* hexagonal scandium silicide ScSi2 (P6/mmm): r2SCAN-L conventional cell volume 50.35 Å³, number of atoms in the cell 3
* orthorhombic magnesium tin oxide MgSnO3 (Amm2): rigid-ion Morse (force field) (remark: doubtful: it relaxed to a cell whose proportions differ from the given one's by over 8%) conventional cell volume 168.1 Å³, number of formula units Z 2
* orthorhombic Ag-In compound AgIn (Pnma): DFT-r2SCAN conventional cell volume 166.6 Å³, number of formula units Z 4, volume per atom 20.82 Å³
* orthorhombic vanadium molybdenum nitride VMoN2 (Pmma): DFT-PBEsol conventional cell volume (Z = 2) 73.14 Å³
* tetragonal titanium palladium sulfide Ti4PdS8 (I-4m2): MACE-MPA-0 (machine-learned potential) conventional cell volume 510.9 Å³, number of atoms in the cell 26
* hexagonal magnesium hafnium boride Mg2HfB6 (P6/mmm): DFT-r2SCAN conventional cell volume (9 atoms) 87.84 Å³
* triclinic C12H4I4Se2S4 (P-1): rVV10 (remark: doubtful: the cell isn't fully relaxed) conventional cell volume 463.8 Å³, number of atoms in the cell 26
* trigonal TiGeSi2O8 (P3m1): DFT-PBEsol conventional cell volume 235.6 Å³, number of formula units Z 1